Q: What does hybrid DFT (HSE06) give for calcium monophosphide [P-62m, No. 189]?
A: The onset of strong absorption (10 per μm) is 2.453 eV, the reflectance at 589 nm is 26.60 %, the refractive index at 589 nm is 3.128, the extinction coefficient at 589 nm is 0.082, the refractive index at 193 nm is 1.679 and the extinction coefficient at 193 nm is 2.116.

Q: What does DD-RSH-CAM give for Cs4Ag2PBi [Amm2, No. 38]?
A: The onset of strong absorption (10 per μm) is 2.297 eV, the reflectance at 589 nm is 28.37 %, the refractive index at 589 nm is 3.273, the extinction coefficient at 589 nm is 0.131, the refractive index at 193 nm is 1.156 and the extinction coefficient at 193 nm is 1.110.

Task: estimate the DFT (r2SCAN) result for scheelite yttrium orthoniobate (+2% biaxial strain in the (001) plane).
Answer: onset of strong absorption (10 per μm) 4.638 eV, reflectance at 589 nm 14.45 %, refractive index at 589 nm 2.226, extinction coefficient at 589 nm 0.000, refractive index at 193 nm 2.503 and extinction coefficient at 193 nm 0.831

Q: What does mBJ give for tetrafluorogermane [I-43m, No. 217] (at 2 GPa)?
A: The onset of strong absorption (10 per μm) is 9.867 eV, the reflectance at 589 nm is 1.548 %, the refractive index at 589 nm is 1.284, the extinction coefficient at 589 nm is 0.000, the refractive index at 193 nm is 1.328 and the extinction coefficient at 193 nm is 0.000.

Task: estimate the RS-DDH result for MgSrO4 [C2, No. 5] (+1.5% biaxial strain in the (100) plane, other dimensions held).
Answer: onset of strong absorption (10 per μm) 6.559 eV, reflectance at 589 nm 6.328 %, refractive index at 589 nm 1.672, extinction coefficient at 589 nm 0.000, refractive index at 193 nm 2.084 and extinction coefficient at 193 nm 0.030

Task: estimate the TASK result for SnAu6Rb2Si [R3m, No. 160].
Answer: onset of strong absorption (10 per μm) 0.981 eV, reflectance at 589 nm 43.96 %, refractive index at 589 nm 2.709, extinction coefficient at 589 nm 2.362, refractive index at 193 nm 1.138 and extinction coefficient at 193 nm 1.493

Task: estimate the rev-vdW-DF2 result for HgCN2 [P21/c] (-0.5% biaxial strain in the (001) plane).
Answer: onset of strong absorption (10 per μm) 2.865 eV, reflectance at 589 nm 19.76 %, refractive index at 589 nm 2.601, extinction coefficient at 589 nm 0.024, refractive index at 193 nm 2.102 and extinction coefficient at 193 nm 1.275

Q: What does DFT (r2SCAN) give for cubic perovskite rubidium trifluorocadmate?
A: The onset of strong absorption (10 per μm) is 6.041 eV, the reflectance at 589 nm is 4.145 %, the refractive index at 589 nm is 1.511, the extinction coefficient at 589 nm is 0.000, the refractive index at 193 nm is 1.755 and the extinction coefficient at 193 nm is 0.232.

Q: What does B3LYP give for YAgRb2F6 [Fm-3m, No. 225] (on the lattice of Rb2KYF6)?
A: The onset of strong absorption (10 per μm) is 8.418 eV, the reflectance at 589 nm is 3.093 %, the refractive index at 589 nm is 1.427, the extinction coefficient at 589 nm is 0.000, the refractive index at 193 nm is 1.532 and the extinction coefficient at 193 nm is 0.023.

Task: estimate the SCAN+rVV10 result for InSc2Y2N5 [Imm2, No. 44].
Answer: onset of strong absorption (10 per μm) 2.138 eV, reflectance at 589 nm 30.69 %, refractive index at 589 nm 3.424, extinction coefficient at 589 nm 0.434, refractive index at 193 nm 2.456 and extinction coefficient at 193 nm 1.678

Q: What does DFT (PBEsol) give for SnBa2O2Te2 [P21/m, No. 11]?
A: The onset of strong absorption (10 per μm) is 2.309 eV, the reflectance at 589 nm is 24.75 %, the refractive index at 589 nm is 2.928, the extinction coefficient at 589 nm is 0.369, the refractive index at 193 nm is 1.483 and the extinction coefficient at 193 nm is 1.510.

Q: What does hybrid DFT (HSE06) give for CdPb3Se4 [I4/mmm, No. 139]?
A: The onset of strong absorption (10 per μm) is 1.903 eV, the reflectance at 589 nm is 49.24 %, the refractive index at 589 nm is 5.508, the refractive index at 193 nm is 1.046 and the extinction coefficient at 193 nm is 1.571.

Task: estimate the r2SCAN+rVV10 result for MgAsSe3 [R-3, No. 148].
Answer: onset of strong absorption (10 per μm) 2.225 eV, reflectance at 589 nm 31.66 %, refractive index at 589 nm 3.564, extinction coefficient at 589 nm 0.174, refractive index at 193 nm 2.517 and extinction coefficient at 193 nm 1.561

Task: estimate the rev-vdW-DF2 result for AgH4WNS4 [I-4, No. 82].
Answer: onset of strong absorption (10 per μm) 1.924 eV, reflectance at 589 nm 34.09 %, refractive index at 589 nm 3.373, extinction coefficient at 589 nm 1.161, refractive index at 193 nm 1.745 and extinction coefficient at 193 nm 1.392

Q: What does r2SCAN50 give for InAlGa4Y2N8 [Amm2, No. 38]?
A: The onset of strong absorption (10 per μm) is 5.558 eV, the reflectance at 589 nm is 12.88 %, the refractive index at 589 nm is 2.120, the extinction coefficient at 589 nm is 0.000, the refractive index at 193 nm is 2.597 and the extinction coefficient at 193 nm is 0.274.

Task: estimate the hybrid DFT (HSE06) result for MgVO3 [Cmcm].
Answer: onset of strong absorption (10 per μm) 4.269 eV, reflectance at 589 nm 7.901 %, refractive index at 589 nm 1.782, extinction coefficient at 589 nm 0.000, refractive index at 193 nm 2.162 and extinction coefficient at 193 nm 0.003